First-principles data

Task: estimate the SevenNet-0+D3(BJ) (machine-learned potential) result for rhombohedral CIN (#160).
Answer: unit cell volume (hexagonal axes) 226.1 Å³ and number of formula units Z 3

Task: estimate the DFT-PBEsol result for Cd2HgSe2Te (Cm).
Answer: unit cell volume (12 atoms) 364.4 Å³ and volume per atom 30.36 Å³

Task: estimate the PET-OMAD-S (machine-learned potential) result for calcite LuBO3.
Answer: unit cell volume (hexagonal axes, Z = 6) 347.8 Å³

Q: What does PET-OMat-S (machine-learned potential) give for rhombohedral InGa3O6 (#146)?
A: The unit cell volume (hexagonal axes) is 325.1 Å³ and the number of atoms in the cell is 30.

Task: estimate the r²SCAN+rVV10 result for tetragonal Rb2GeBr5Cl (#107).
Answer: unit cell volume 548.3 Å³ and number of formula units Z 2

Task: estimate the N12 result for trigonal Ba2SrAl2SnSe9 (#164).
Answer: unit cell volume 391.7 Å³, number of formula units Z 1 and volume per atom 26.11 Å³

Q: What does AM05 give for cubic Na3TeF (#221)?
A: The unit cell volume (5 atoms) is 104.8 Å³.

Q: What does PET-OMat-S (machine-learned potential) give for AlB2-type LuSi2?
A: The unit cell volume is 54.74 Å³ and the number of formula units Z is 1.